Computed values

[DFT-r2SCAN] rhombohedral IrPd₂Sc₄Sn (space group R-3m, rhombohedral): mean Sc Bader volume = 11.0 Å³, mean Ir Bader volume = 29.1 Å³, mean Pd Bader volume = 24.2 Å³, mean Sn Bader volume = 28.0 Å³
[r2SCAN+D3(BJ)] trigonal Pt₃Se₇TeZr (space group P3m1, trigonal), at 2 GPa: theoretical band gap = 0.00 eV